Computed values

K2PtCl4 [No. 123] by PET-OMAD-S (machine-learned potential) -> S_298.15 278.39 J/(mol K)
AgCu2Pt [No. 187] by PBEsol -> S_298.15 150.52 J/(mol K)
SrGa2P2 [No. 194] by PBEsol -> S_298.15 154.60 J/(mol K)
HfMoB4 [P6/mmm] by PBEsol -> S_298.15 89.76 J/(mol K)